{"compound": "iron pyroborate", "space_group": "P-1", "method": "revPBE+D3", "remark": "D3 may have made this false; in its own antiferromagnetic order", "magnetization M [μ_B/atom]": 0.00}
{"compound": "RhCo3", "space_group": "P63/mmc", "method": "r²SCAN", "width of the energy range where the principal components of Re ε differ in sign [eV]": 0.00, "interband ε2 averaged over 800–2500 nm": 37}
{"compound": "CrVO4-type indium(III) phosphate", "system": "carbon-on-oxygen substitution (C_O), site (0, 0.25, 0.06), multiplicity 8, Wyckoff letter f", "method": "DD-RSH-CAM", "(+2/+1) charge transition level above the VBM [eV]": 3.04, "(+2/+1) charge transition level below the CBM [eV]": 3.58, "(-1/-2) charge transition level above the VBM [eV]": 5.58, "(-1/-2) charge transition level below the CBM [eV]": 1.04}
{"compound": "Cs4HTeI", "space_group": "I4mm", "method": "r2SCAN+rVV10", "5p orbital population per Cs atom (occupied states)": 6.0, "mean energy of the filled cesium 5p states measured from the valence band edge [eV]": -8.76, "1s orbital population per H atom (occupied states)": 1.7, "mean energy of the filled hydrogen 1s states measured from the valence band edge [eV]": -0.91, "5s orbital population per Te atom (occupied states)": 1.8, "mean energy of the filled tellurium 5s states measured from the valence band edge [eV]": -8.74}
{"compound": "Fe2Bi4O9", "space_group": "C2", "method": "r2SCAN+rVV10", "modulus of rigidity (G) [GPa]": 29, "E-modulus [GPa]": 74}
{"compound": "orthorhombic perovskite VYbO3", "method": "r²SCAN", "particle elongation (Gibbs–Wulff construction)": 1.03, "equilibrium morphology flatness": 1.04, "percentage area of the main crystallographic form in the equilibrium habit [%]": 53, "Wulff-shape surface energy Σγ_hkl A_hkl/ΣA_hkl [J m⁻²]": 1.41, "formation energy at a particle size of 5 nm [eV per atom]": -3.030, "sphericity (Wulff construction)": 0.95}
{"compound": "Ag2ZnSnTe4", "space_group": "I-4", "method": "HSE06", "calculated E_gap [eV]": 0.90}
{"compound": "Ir2Er3Li", "space_group": "P-3m1", "method": "r²SCAN", "bulk modulus B [GPa]": 105}